Within SevenNet-0 (machine-learned potential), CdIn4P4Se (R3m) (+3.6% shear strain between [1-100] and [11-20]) is found to have a lowest optical phonon at the zone centre (negative if imaginary) of 29.49 cm⁻¹.